Calculated properties

formula	symmetry	functional	result
BaGaWO5	C2/c	r²SCAN+U	valence-band separation Ev1 − Ev2 within the VBM spin channel 0.00 eV
Fe3O2(BO3)	P2/m	r²SCAN+U	valence-band separation Ev1 − Ev2 within the VBM spin channel 0.00 eV
Li2CuO2 (dilithium cuprate)	Immm	r2SCAN	valence-band separation Ev1 − Ev2 within the VBM spin channel 0.89 eV
double perovskite Ba2CoWO6	-	r²SCAN+U	valence-band separation Ev1 − Ev2 within the VBM spin channel 0.01 eV
MnAlPa2O8	C2/m	r2SCAN	valence-band separation Ev1 − Ev2 within the VBM spin channel 0.04 eV
C20H28CuNa2O26	C2/m	r²SCAN+rVV10	valence-band separation Ev1 − Ev2 within the VBM spin channel 1.13 eV; ΔE to VB top of opposite spin 0.70 eV
NaCuHg2F8	Cmmm	r2SCAN	valence-band separation Ev1 − Ev2 within the VBM spin channel 0.00 eV
Rb2LaNpS4	P2/m	r²SCAN+rVV10	valence-band separation Ev1 − Ev2 within the VBM spin channel 0.25 eV
CuZn(SO4)2	C2/m	r2SCAN	valence-band separation Ev1 − Ev2 within the VBM spin channel 0.35 eV
CaNiP2O7	P-1	r²SCAN+U	valence-band separation Ev1 − Ev2 within the VBM spin channel 0.02 eV
KTlV2Br8	R-3	r²SCAN+U+rVV10	valence-band separation Ev1 − Ev2 within the VBM spin channel 0.00 eV
KLi2CeBr6	R3	r²SCAN+U	valence-band separation Ev1 − Ev2 within the VBM spin channel 1.23 eV; ΔE to VB top of opposite spin 1.23 eV
Li2AgOsCl8	P-1	r²SCAN+rVV10	valence-band separation Ev1 − Ev2 within the VBM spin channel 0.41 eV
GaPuO4(OH)2	P-1	r2SCAN	valence-band separation Ev1 − Ev2 within the VBM spin channel 0.33 eV
Zn2NiF6	C2/m	r²SCAN+U	valence-band separation Ev1 − Ev2 within the VBM spin channel 0.01 eV
LiCrSnCl6	P-31c	r²SCAN+U	valence-band separation Ev1 − Ev2 within the VBM spin channel 0.21 eV
Sr10MgRu4O20	I4/m	r2SCAN	valence-band separation Ev1 − Ev2 within the VBM spin channel 0.55 eV
K2PuO4	I4/mmm	r2SCAN	valence-band separation Ev1 − Ev2 within the VBM spin channel 0.82 eV
C4H16Br3CeO4	P-1	r²SCAN+rVV10	valence-band separation Ev1 − Ev2 within the VBM spin channel 0.00 eV; ΔE to VB top of opposite spin 2.03 eV
AgF2 (argentic fluoride)	Cmce	r²SCAN+rVV10	valence-band separation Ev1 − Ev2 within the VBM spin channel 0.65 eV
Rb2PbPuTe4	P2/m	r²SCAN+rVV10	valence-band separation Ev1 − Ev2 within the VBM spin channel 0.12 eV
Cs8Fe2O7	P21/c	r²SCAN+U	valence-band separation Ev1 − Ev2 within the VBM spin channel 0.00 eV
BaSrInWO6	C2/c	r²SCAN+U	valence-band separation Ev1 − Ev2 within the VBM spin channel 2.19 eV
Gd3GaS6	Cmc21	r2SCAN	valence-band separation Ev1 − Ev2 within the VBM spin channel 0.01 eV
SrZnIrO5	C2/c	r2SCAN	valence-band separation Ev1 − Ev2 within the VBM spin channel 0.00 eV
Na2CeYSe4	P2/m	r²SCAN+rVV10	valence-band separation Ev1 − Ev2 within the VBM spin channel 1.53 eV; ΔE to VB top of opposite spin 1.55 eV
C8H7CoNO5	P-1	r²SCAN+rVV10	valence-band separation Ev1 − Ev2 within the VBM spin channel 0.06 eV
CuPdO3	P-1	r2SCAN	valence-band separation Ev1 − Ev2 within the VBM spin channel 0.20 eV
Rb2LiPuBr6	P21/c	r²SCAN+rVV10	valence-band separation Ev1 − Ev2 within the VBM spin channel 0.00 eV; ΔE to VB top of opposite spin 1.75 eV
AgMnO2	Cmcm	r²SCAN+U	valence-band separation Ev1 − Ev2 within the VBM spin channel 0.00 eV
Eu(NH3)2Cl2	C2/m	r²SCAN+rVV10	valence-band separation Ev1 − Ev2 within the VBM spin channel 0.03 eV
RbCoF3	Cmcm	r²SCAN+U	valence-band separation Ev1 − Ev2 within the VBM spin channel 0.00 eV; ΔE to VB top of opposite spin 0.11 eV